First-principles data

Compound; Space group; Method; Remark; Result
BaLuTe2F; P4/mmm; PET-MAD-S 1.6 (machine-learned potential); -; "volume of the unit cell (Z = 1) 152.4 Å³; volume per atom 30.48 Å³"
Ti3CuPt2; No. 123; r²SCAN; -; volume of the unit cell (Z = 1) 89.39 Å³
LiAlSi2O6; No. 78; r²SCAN; -; "volume of the unit cell 524.4 Å³; number of atoms in the cell 40"
In3GaSe4; No. 160; MACE-MPA-0+D3(BJ) (machine-learned potential); -; "volume of the unit cell (hexagonal axes) 692.6 Å³; number of formula units Z 3; volume per atom 28.86 Å³"
Mo2PtNiSi2; No. 216; r²SCAN; -; "volume of the unit cell (96 atoms) 1510 Å³; volume per atom 15.73 Å³"
zinc-blende LiI; F-43m; r²SCAN; -; volume of the unit cell (8 atoms) 263.4 Å³
Nb2IrAl3; No. 194; PBEsol; -; "volume of the unit cell 183.4 Å³; number of formula units Z 2"
MgAl2O4; No. 35; HSE06; -; "volume of the unit cell 1053 Å³; number of atoms in the cell 112; volume per atom 9.400 Å³"
La2Sc4As2S; No. 8; r2SCAN+D3(BJ); -; "volume of the unit cell (18 atoms) 425.4 Å³; volume per atom 23.63 Å³"
La2Zr2O7; Fd-3m; r²SCAN; -; "volume of the unit cell 1265 Å³; number of atoms in the cell 88; volume per atom 14.37 Å³"
ordered VSi0.5Ge0.5; No. 26; r²SCAN; doubtful; volume of the unit cell (8 atoms) 110.7 Å³
ZrS; No. 129; rev-vdW-DF2; -; "volume of the unit cell 71.48 Å³; number of atoms in the cell 4"
Al4P3As; No. 25; PET-OMat-S (machine-learned potential); -; "volume of the unit cell 172.0 Å³; number of formula units Z 1; volume per atom 21.50 Å³"
HfNb2N; No. 129; vdW-DF; -; volume of the unit cell (Z = 2) 125.2 Å³
cristobalite-type BPO4; I-4; PBEsol; -; volume of the unit cell (Z = 2) 127.8 Å³
Ta4ReWMn2; No. 25; BEEF-vdW; -; "volume of the unit cell 125.4 Å³; number of formula units Z 1"
HfScCu; No. 123; LDA; -; "volume of the unit cell 105.8 Å³; number of atoms in the cell 6"
hcp Ag; No. 194; PBEsol; -; "volume of the unit cell 33.30 Å³; number of atoms in the cell 2"
Co2Pt; No. 8; LDA; -; "volume of the unit cell (12 atoms) 142.8 Å³; volume per atom 11.90 Å³"
K(PF6)Kr; No. 216; r²SCAN; -; "volume of the unit cell 699.1 Å³; number of atoms in the cell 36"
TaNbRu; No. 42; PBEsol; -; volume of the unit cell (12 atoms) 194.3 Å³
CaB2GeO6; No. 148; B3LYP; -; "volume of the unit cell (hexagonal axes) 307.4 Å³; number of atoms in the cell 30"
VGe2; No. 69; PBEsol; -; "volume of the unit cell 172.1 Å³; number of atoms in the cell 12"
KHoS2; No. 166; r2SCAN+rVV10; -; "volume of the unit cell (hexagonal axes) 301.3 Å³; number of formula units Z 3"
Sc2MgPt4Ga; No. 166; r²SCAN; -; "volume of the unit cell (hexagonal axes) 392.6 Å³; number of atoms in the cell 24"
Sc2IF5; No. 127; r²SCAN; -; "volume of the unit cell 683.8 Å³; number of formula units Z 4"
Sr2OI2; No. 65; MACE-MPA-0+D3(BJ) (machine-learned potential); -; "volume of the unit cell 293.9 Å³; number of formula units Z 2"
Ag2ZnAlTe4; No. 40; PBEsol; -; "volume of the unit cell 942.0 Å³; number of formula units Z 4; volume per atom 29.44 Å³"
MgSnB4; No. 191; PET-MAD-S 1.6 (machine-learned potential); -; "volume of the unit cell 65.24 Å³; number of formula units Z 1"
Sc2Ni2SnS; No. 160; PET-OMat-S (machine-learned potential); -; volume of the unit cell (hexagonal axes, 18 atoms) 316.5 Å³
Cu3Ir4Ge2; P-3m1; PBEsol; -; "volume of the unit cell 118.1 Å³; number of formula units Z 1"
ZrAu4; I4/m; EAM (force field); -; "volume of the unit cell (Z = 2) 187.8 Å³; volume per atom 18.78 Å³"